Q: What does DFT-PBEsol give for MgHF [Pmn2₁]?
A: The unit-cell volume is 63.32 Å³ and the number of formula units Z is 2.

Q: What does CHGNet 0.3.0 (machine-learned potential) give for TaVO₄ [Cmmm]?
A: The unit-cell volume is 138.6 Å³, the number of atoms in the cell is 12 and the volume per atom is 11.55 Å³.

Q: What does optPBE-vdW give for Cd3HgZn2TeSe5 [Cm]?
A: The unit-cell volume (24 atoms) is 700.1 Å³.

Task: estimate the DFT (r2SCAN) result for BaMo6S8 [R-3].
Answer: unit-cell volume (hexagonal axes) 904.9 Å³ and number of formula units Z 3

Q: What does RPBE give for Co₂Cu [P4/mmm]?
A: The unit-cell volume is 42.81 Å³ and the number of formula units Z is 1.

Task: estimate the hybrid DFT (HSE06) result for Ba2YGaTe5 [Cmc21].
Answer: unit-cell volume (Z = 4) 1300 Å³ and volume per atom 36.12 Å³

Task: estimate the PET-OMat-S (machine-learned potential) result for Fe₄CoNi₃B₄ [Amm2].
Answer: unit-cell volume 213.1 Å³, number of formula units Z 2 and volume per atom 8.881 Å³

Q: What does DFT (r2SCAN) give for CrMoO3 [R3c]?
A: The unit-cell volume (hexagonal axes) is 318.0 Å³, the number of atoms in the cell is 30 and the volume per atom is 10.60 Å³.

Task: estimate the optB88-vdW result for Au.
Answer: unit-cell volume (4 atoms) 71.98 Å³

Q: What does DFT (r2SCAN) give for WN₂ [Fd3̄m]?
A: The unit-cell volume is 614.9 Å³ and the number of atoms in the cell is 24.

Q: What does MACE-MPA-0+D3(BJ) (machine-learned potential) give for ordered TlGaS₀.₅Se₁.₅ [P3m1]?
A: The unit-cell volume (8 atoms) is 211.5 Å³.

Q: What does PBE+D3(BJ) give for ZrTiS4 [P-3m1]?
A: The unit-cell volume is 119.7 Å³ and the number of atoms in the cell is 6.

Q: What does DFT-PBEsol give for PbSi₂C₃ [Imm2]?
A: The unit-cell volume (12 atoms) is 153.1 Å³.

Task: estimate the DFT-PBE result for LaYF₆ [P2/m] (remark: doubtful).
Answer: unit-cell volume (Z = 1) 132.3 Å³

Task: estimate the PET-MAD-S 1.6 (machine-learned potential) result for Hf₄RuRh₃ [I4/mmm].
Answer: unit-cell volume 275.9 Å³ and number of atoms in the cell 16

Task: estimate the MACE-MPA-0 (machine-learned potential) result for Ge₂Sb₂Se₂Te₃ [Cm].
Answer: unit-cell volume (18 atoms) 556.5 Å³